DFT results

Formula; Space group; Case; Functional; Result
Cs3Tl3WO6; R3; -; r²SCAN; heat of formation -1.59 eV atom⁻¹
Sr2BiScO6; R-3; -; HSE; calculated direct gap Eg^dir 3.79 eV
Cu3TaSe4; P-43m; -; vdW-DF-cx; "mass per unit volume 6.48 g/cm³; energy relative to competing phases -50 meV/atom"
Na4BaTe2; Pm; wavelength: 1550, thickness: 10; r²SCAN+rVV10, for the best-conducting or the mean polarisation; Epl of the lowest plasmon mode (best-conducting or average polarization) 1.49 eV